Computed values

r2SCAN+rVV10 gives RbSc5Te8 (C2/m) (at 300 K) a κ_lat of 1.0 W/(m·K), a k_L (no isotope scattering) of 1.1 W/(m·K), a lattice thermal conductivity including grain-boundary scattering (100 nm grains) of 0.86 W/(m·K), a lattice contribution to the thermal diffusivity of 0.82 mm²/s, a heat capacity at constant volume (C_v) of 1.27 MJ/(m³ K) and a mode-heat-capacity-weighted average anharmonic linewidth as a percentage of frequency of 3.3.

r2SCAN+rVV10 predicts that Ba3AlSb3 (Cmce) (at 300 K) has a κ_ph ∥ a of 1.1 W/(m·K), a κ_L along b of 1.2 W/(m·K) and a lattice part of the thermal conductivity along c of 1.2 W/(m·K).

r2SCAN+U predicts that GaCrTeO6 (P42nm) (at 600 K) has a κ_lat of 12 W/(m·K), a k_L (no isotope scattering) of 12 W/(m·K), a lattice thermal conductivity including grain-boundary scattering (100 nm grains) of 7.7 W/(m·K), a lattice contribution to the thermal diffusivity of 3.3 mm²/s, a heat capacity at constant volume (C_v) of 3.60 MJ/(m³ K) and a mode-heat-capacity-weighted average anharmonic linewidth as a percentage of frequency of 1.9.

r²SCAN predicts that MgAl2TeO6 (C2/c) (at 600 K) has a κ_ph ∥ a of 4.6 W/(m·K), a κ_L along b of 3.8 W/(m·K) and a lattice part of the thermal conductivity along c of 5.7 W/(m·K).